Calculated properties

With r2SCAN, we obtain for InZr4C2Te [No. 187] an E_f of -0.9 eV atom⁻¹.
With r2SCAN with HSE06 band edges, we obtain for a substitutional erbium impurity at the barium site (ErBa) in BaGaBO3F2 [No. 176] (in the growth that favours it most) a ΔE_f(q = +1) with the Fermi energy at the VBM of -1.93 eV, a ΔE_f(q = 0) with the Fermi energy at the VBM of 3.62 eV and a ΔE_f(q = -1) with the Fermi energy at the VBM of 9.40 eV.
Calculations on a substitutional zinc impurity at the aluminum site (ZnAl) (5-fold site) in Al2Ag2Y [No. 67] (1 in 12) with r2SCAN yield an a-axis lattice constant of 6.006 Å, a unit cell dimension b of 6.051 Å, a c lattice constant of 10.87 Å, an average nearest-neighbor distance at the 5-coordinate dopant site of 2.585 Å and a relative change in volume per atom of -0.098 %.
With r2SCAN, we obtain for cubic GaSb (at 1.5 GPa) an average κ_L at 300 K of 41.37 W/(m K) and a mean phonon thermal conductivity κ_ph at 300 K, excluding phonon-isotope scattering of 42.64 W/(m K). Experiment gives GaSb (zincblende, F-43m) at ambient pressure a thermal conductivity of 33 W/(m K) (298 K).
Calculations on RbK(NO3)2 [C2/c] with r2SCAN yield a CBM effective mass of 2.50 m0.
With r2SCAN, we obtain for PtRh4Co3 [No. 187] a calculated band gap of 0.0 eV.
Calculations on AuRhHf [No. 107] with r2SCAN yield a Hf 5d partial density of states at the Fermi level per eV per Hf atom of 0.75, a Rh 4d partial density of states at the Fermi level per eV per Rh atom of 0.72 and an Au 5d partial density of states at the Fermi level per eV per Au atom of 0.044.
With r2SCAN+rVV10, we obtain for C2H10Cl2N2O [No. 14] a number of 2p electrons per carbon atom in filled states of 2.8, a carbon 2p band centre (filled states only, valence band top at zero) of -5.06 eV, a number of 1s electrons per hydrogen atom in filled states of 0.5, a hydrogen 1s band centre (filled states only, valence band top at zero) of -6.07 eV, a number of 2p electrons per oxygen atom in filled states of 4.8 and an oxygen 2p band centre (filled states only, valence band top at zero) of -3.66 eV.
Calculations on SnGe2Se2S [Cmc21] with r2SCAN+rVV10 yield a mean Bader charge on tin atoms of 0.92 e, a mean Bader charge on germanium atoms of 0.76 e, a mean Bader charge on selenium atoms of -0.74 e and a mean Bader charge on sulfur atoms of -0.95 e.
Calculations on Ir2HoSi2 [No. 139] with r2SCAN yield an Im ε_inter at ħω = 3 eV of 12 and an Im ε_inter at ħω = 5 eV of 8.8.
With r2SCAN+U, we obtain for Pb2Cu(AsO4)2 [C2/m] a number of 4s electrons per arsenic atom in filled states of 0.5, an arsenic 4s band centre (filled states only, valence band top at zero) of -8.55 eV, a number of 4p electrons per arsenic atom in filled states of 1.2, an arsenic 4p band centre (filled states only, valence band top at zero) of -4.82 eV, a number of 2p electrons per oxygen atom in filled states of 5.0 and an oxygen 2p band centre (filled states only, valence band top at zero) of -2.64 eV.
With r2SCAN, we obtain for double perovskite RuLa2NaO6 a 11 component of the elastic stiffness tensor in Voigt notation of 189 GPa, a 12 component of the elastic stiffness tensor in Voigt notation of 96.7 GPa, a 13 component of the elastic stiffness tensor in Voigt notation of 74.6 GPa, a 22 component of the elastic stiffness tensor in Voigt notation of 160 GPa, a 23 component of the elastic stiffness tensor in Voigt notation of 75.2 GPa and a 33 component of the elastic stiffness tensor in Voigt notation of 200 GPa.
Calculations on Hf2MoPt [P4/mmm] with PBEsol+DMFT yield a largest paramagnetic-state d-shell local moment at long times of 0.139 μ_B, a largest unscreened (instantaneous) d-shell local moment of 1.707 μ_B and a quasi-particle mass in units of the bare band mass of 1.070.
Calculations on SrAuZn2In [Imm2] with r2SCAN yield a color coordinate L* of 87, an a* of -4, a b* value of 11 and a chroma (C*_ab) of 12.
Calculations on I41/a CaMoO4(001) on Cmcm Gd3NbO7(010) with r2SCAN+rVV10 yield an ideal work of separation (W_sep) of 0.90 J/m², a closest atomic contact across the interface of 2.16 Å and an interface dipole barrier of -0.39 eV.
With r2SCAN, we obtain for BiSr2SbO6 [No. 201] an average atomic basin volume of strontium from Bader analysis of 17.4 Å^3, an average atomic basin volume of bismuth from Bader analysis of 16.5 Å^3, an average atomic basin volume of antimony from Bader analysis of 8.9 Å^3 and an average atomic basin volume of oxygen from Bader analysis of 14.8 Å^3.
With HSE06, we obtain for Ra2Cu2PaSe5 [C2/m] a magnitude of the largest Pa magnetic moment within atomic spheres of 0.94 μ_B.
Calculations on a random alloy of Ge0.881Ti0.119O2 [P42/mnm] with HSE06 yield a calculated band gap including spin-orbit coupling of 3.83 eV.
With DSH, we obtain for MnMgRb2F6 [No. 123] (+1% biaxial strain in the (001) plane) (remark: not the ground state) a calculated band gap of 9.2 eV.
With r2SCAN, we obtain for RhSc3B2 [No. 62] an atomic volume of 16 Å³ per atom.
Calculations on the (001) surface plane of Ga3Ho4Ge [No. 25] with r2SCAN yield a r2SCAN energy change on adsorption of N2 without dissociation of -0.75 eV.
With r2SCAN, we obtain for AuRh2Ca5 [No. 140] a Ca 3d partial density of states at the Fermi level per eV per Ca atom of 0.34, a Rh 4d partial density of states at the Fermi level per eV per Rh atom of 0.42 and an Au 5d partial density of states at the Fermi level per eV per Au atom of 0.029.
With r2SCAN, we obtain for ZnNi6V [No. 123] a saturation magnetic polarisation J_s of 0.074 T and a spin polarisation at the Fermi level of -74 %.
With r2SCAN with HSE06 band edges, we obtain for a rubidium monovacancy (VRb) in YRbO2 [No. 166] (remark: further charges may be stable) an emission linewidth at 300 K for electron capture by the 0 charge state of 0.57 eV.